Computed values

| crystal | symmetry | system | method | remark | result |
|---|---|---|---|---|---|
| Sr2Mg3Ga2 | C2/m | - | DFT (r2SCAN) | metallic, and in good metals electrons carry most of the heat | B/G 1.53; longitudinal sound velocity vL 4.32 km/s; S-wave velocity VS 2.55 km/s; Debye velocity 2.83 km/s; θ_Debye 279 K; glass limit of κ_lat 0.58 W/(m K) |
| Al1 Rh1 Ti1 | P-62m | - | DFT (r2SCAN) | - | average volume of titanium atoms by Bader partitioning 10.3 Å³; average volume of rhodium atoms by Bader partitioning 26.1 Å³; average volume of aluminum atoms by Bader partitioning 8.5 Å³ |
| Pd1 Si1 Te4 | Cmc2_1 | - | r2SCAN+rVV10 | - | imaginary dielectric function ε2 (interband only) at 3 eV 13; imaginary dielectric function ε2 (interband only) at 5 eV 6.9 |
| CaAl2Br8 | C2/m | Na on Ca's site | r2SCAN+rVV10, against HSE06's band edges | - | acceptor level above the VBM 1.50 eV; depth of the defect's deepest level from the nearer band edge 1.50 eV; peak emission energy Eem of the defect 2.51 eV; classical carrier capture barrier ΔEb 1.29 eV |
| film of HfSi2(010) [Cmcm] on KCuO2(010) [Cmcm] | - | - | r2SCAN+rVV10 | - | shortest nearest-neighbor distance across the interface 1.73 Å |
| La1 Na2 Np1 O6 | P2_1/c | - | r2SCAN shifted to the HSE06 gap | - | long-wavelength refractive index 2.03; electronic contribution to the dielectric constant 4.13; real refractive index (589 nm) 2.10; birefringence in the long-wavelength limit 0.010; birefringence at 589 nm 0.011; Abbe number (νd) 19 |
| Ag1 Al2 Sb1 Te2 | I-4m2 | carriers: holes | PBEsol, with HSE06's band energies | - | relative contribution of acoustic modes to the resistivity of holes, to the nearest 5% 5 %; hole DOS effective mass from the HSE06 band structure 0.35 m_0 |
| Si(111) covered by Mg2Y | - | - | DFT (r2SCAN) | - | specific interfacial energy -0.17 J m-2 |
| Ce2Br5F2 | Cmmm | - | r2SCAN+U | - | magnetic moment per atom 0.1 μB/atom |
| Ag1 Bi1 O6 Sr3 | R-3c | - | DFT (r2SCAN) | - | Ag-projected ⟨ωph⟩ 82 cm^-1; Sr-projected ⟨ωph⟩ 134 cm^-1; Bi-projected ⟨ωph⟩ 159 cm^-1; O-projected ⟨ωph⟩ 342 cm^-1 |
| Ca2B6O11 | P21/c | (010) surface, ending in O over Ca, O and BO, from the bulk band edges | hybrid DFT (HSE06) | - | VBM depth below vacuum 7.7 eV |
| C12H8MnN10 | P-1 | - | r2SCAN+rVV10 shifted to the HSE06 gap | - | long-wavelength refractive index 1.74; electronic contribution to the dielectric constant 3.04; real refractive index (589 nm) 1.78; birefringence in the long-wavelength limit 0.329; birefringence at 589 nm 0.352; Abbe number (νd) 30 |
| melt-quenched amorphous B43C11N22H24 (at.%, 2.698 g/cm3) | - | - | r2SCAN+rVV10 | a learned potential made the glass | Young's modulus E 419.647 GPa; mean coordination number 4.146; average bond length 1.591 Å; ΔEf -0.232 eV per atom; pressure P 22.191 GPa |
| γ-Cu9In4 | - | single aluminum impurity atom | DFT (r2SCAN) | it replaces In; with a chemical potential of -0.12 eV for the replaced atom | heat of solution with respect to the pure elemental solute -0.71 eV |
| Fe1 Si2 | Fmmm | - | PBEsol+SOC | - | average DOS within approximately ±0.4 eV of the Fermi level 0.455 states/eV per atom; maximum site-projected spin moment 0.999 μ_B; largest orbital moment magnitude on any atom 0.013 μ_B |
| Ga5 Rh9 Sr4 | R-3m | - | DFT (r2SCAN) | - | enthalpy of formation -0.6 eV per atom |
| Ag7 F12 Si1 | R-3 | - | DFT (r2SCAN) | - | occupation n_4d per Ag atom 9.8; Ag 4d-band center vs. EF (occupied states) -1.83 eV; occupation n_3p per Si atom 0.6; Si 3p-band center vs. EF (occupied states) -6.92 eV; occupation n_2p per F atom 5.7; F 2p-band center vs. EF (occupied states) -4.33 eV |
| Ni2Fe3Sn(PO4)6 | R3 | (10-14) surface, ending in 2 O over FeSnO2 | DFT (r2SCAN) | - | WF 7.3 eV |
| ordered Mg0.5Cd0.5Se | I-42d | - | r2SCAN+rVV10 | - | phonon cutoff frequency 317 cm^-1; highest Γ-point LO phonon wavenumber 317 cm^-1; average phonon frequency 159 cm^-1; θD (from mean phonon frequency) 304 K; maximum phonon gap 80 cm^-1; phonon zero-point energy EZP 29.5 meV atom⁻¹ |
| Cu5 Si1 | R32 | - | DFT (r2SCAN) | - | bulk modulus B 167 GPa |
| film of Ta2C(01-11) [P-3m1] on AgAlO2(10-10) [P6_3/mmc] | - | - | r2SCAN+rVV10 | this method failed a lab check: work of separation | ideal work of separation (W_sep) 2.06 J m-2 |
| Ir1 Sn1 Y1 | Pnma | - | DFT (r2SCAN) | - | enthalpy of formation -0.9 eV per atom |
| ordered Cd0.5Zn0.5Se | I-42d | point defect Ni_Zn, in the growth environment that most promotes this defect | r2SCAN+rVV10 with HSE06 band edges | - | formation energy (charge +2, Fermi level at VBM) 0.93 eV; formation energy (charge +1, Fermi level at VBM) 0.22 eV; formation energy (charge 0, Fermi level at VBM) 0.51 eV; formation energy (charge -1, Fermi level at VBM) 2.32 eV |
| ordered AlSb0.5As0.5 | I-42d | holes | HSE06 + spin-orbit coupling | - | Seebeck coefficient S at room temperature and doping concentration 1e+18 cm⁻³ 455 μV/K; Seebeck coefficient S at room temperature and doping concentration 1e+19 cm⁻³ 268 μV/K; Seebeck coefficient S at room temperature and doping concentration 1e+20 cm⁻³ 115 μV/K; Seebeck coefficient S at room temperature and doping concentration 1e+21 cm⁻³ 40 μV/K |
| H10 Mg1 Rb2 Si2 Zn2 | P-1 | - | DFT (r2SCAN) | - | optical dielectric constant calculated with r2SCAN 3.69 |
| Sb1 Sn2 Sr1 | P4/mmm | 119Sn Mössbauer spectroscopy | r2SCAN+rVV10 | - | isomeric shift of Sn referred to CaSnO3 or SnO2 2.72 mm/s; quadrupole splitting ΔEQ of Sn -1.19 mm/s; EFG Vzz (Sn) 12.8 ×10²¹ V/m²; EFG asymmetry (Sn) 0.90 |
| Mg1 O13 Sr4 V3 | P-1 | - | r2SCAN+U | - | calculated minimum direct band gap 1.91 eV |
| double perovskite Ba2YSbO6 | Fm-3m | point defect F_O, in the growth environment that most promotes this defect | r2SCAN with HSE06 band edges | - | formation energy (charge +1, Fermi level at VBM) -2.00 eV; formation energy (charge 0, Fermi level at VBM) 2.52 eV; formation energy (charge -1, Fermi level at VBM) 6.33 eV |
| Ca3HgMo4O16 | P-4 | - | r2SCAN+rVV10 | - | enthalpy of formation -2.5 eV per atom |
| (10-11) Nb1 Se2 Sn1 surface | P6_3/mmc | terminated by a half layer of Sn over Se | DFT (r2SCAN) | - | surface energy per unit area 0.8 J m-2 |
| MoNi3Pt3 | P63/m | - | DFT (r2SCAN) | - | CIELAB lightness 85; CIELAB a* 1; color parameter b* 2; C* 2 |
| Ca3 La3 Ni4 | Amm2 | - | DFT (r2SCAN) | - | σ_abs/V for a small spherical nanoparticle in water at λ = 400–700 nm 19 μm²/μm³; σ_abs/V for a small spherical nanoparticle in water at λ = 700–1350 nm 5.3 μm²/μm³ |